First-principles data

[HSE06] amorphous O-Hf (33.3 at.% Hf, balance O), silver replacing hafnium (remark: this method missed its lab check; a learned potential made the glass): standard deviation over sites of the vertical level above valence band (charge 0 to -1) = 0.41 eV, standard deviation over sites of the vertical level above valence band (charge -1 to -2) = 0.28 eV, standard deviation over sites of the vertical level above valence band (charge -2 to -1) = 0.30 eV, standard deviation over sites of the vertical level above valence band (charge -2 to -3) = 0.35 eV, standard deviation over sites of the vertical level above valence band (charge -3 to -2) = 0.27 eV
[DD-RSH-CAM] 4H-CSi (P63mc), tungsten at an interstitial site: transition level above valence band (+1/0) = 2.07 eV
[r2SCAN] MnPtZn4 (Cmmm): field gradient Vzz (Mn) = 4.86 ×10²¹ V/m², field gradient's asymmetry (Mn) = 0.02, quadrupole coupling size (Mn) = 38.7 MHz, highest NQR line (Mn) = 11.6 MHz
[r²SCAN+D3(BJ)] Mg3PbSe4 (I-42m): hole mass (harmonic mean over directions) = 0.928 m_e